At the DFT (PBEsol) level, InAlO3 (space group R3m) shows a cell volume V (hexagonal axes, Z = 3) of 163.9 Å³.
According to r2SCAN-L, TiTa2Si2C5 (space group P3m1) has a cell volume V (Z = 1) of 124.2 Å³.
At the r2SCAN meta-GGA level, Ag2CdGeS4 (space group I-42m) shows a cell volume V of 368.2 Å³, a number of formula units Z of 2 and a volume per atom of 23.01 Å³.
At the revPBE level, TiTaC2 (space group P4/mmm) shows a cell volume V (4 atoms) of 43.47 Å³ and a volume per atom of 10.87 Å³.
At the PBE+D3 level, Ni3TeO6 (space group R3) (remark: D3 may have made this false) shows a cell volume V (hexagonal axes) of 313.8 Å³ and a number of atoms in the cell of 30.
At the DFT (PBEsol) level, Ba3SrCl8 (space group Pm-3m) shows a cell volume V of 365.5 Å³ and a number of atoms in the cell of 12.
At the PBE+U level, CsK2Co2F9 (space group P63/mmc) shows a cell volume V of 474.3 Å³ and a number of formula units Z of 2.
At the r2SCAN meta-GGA level, YScSbAsO8 (space group I-4m2) shows a cell volume V of 313.0 Å³ and a number of atoms in the cell of 24.
At the r2SCAN meta-GGA level, YTiGe4 (space group Amm2) shows a cell volume V of 224.0 Å³, a number of formula units Z of 2 and a volume per atom of 18.67 Å³.
At the rMS-RPBEl level, Ta2AlC MAX phase (space group P63/mmc) shows a cell volume V of 114.5 Å³ and a number of formula units Z of 2.
At the r2SCAN meta-GGA level, ZrWFe2 (space group P4/mmm) shows a cell volume V of 59.60 Å³, a number of formula units Z of 1 and a volume per atom of 14.90 Å³.
At the rVV10 level, cubic GaN shows a cell volume V of 96.11 Å³, a number of atoms in the cell of 8 and a volume per atom of 12.01 Å³.
According to r2SCAN meta-GGA, NaLaO2 (space group I41/amd) has a cell volume V of 263.0 Å³ and a number of formula units Z of 4.
At the r2SCAN meta-GGA level, CoCuBe2 (space group P4/mmm) shows a cell volume V of 35.96 Å³, a number of atoms in the cell of 4 and a volume per atom of 8.990 Å³.
At the HISS level, BaMgAl3 (space group I-4m2) shows a cell volume V of 249.8 Å³ and a number of formula units Z of 2.
According to r2SCAN+rVV10, Cs2SnNb6Cl18 (space group R-3) has a cell volume V (hexagonal axes, Z = 3) of 2003 Å³.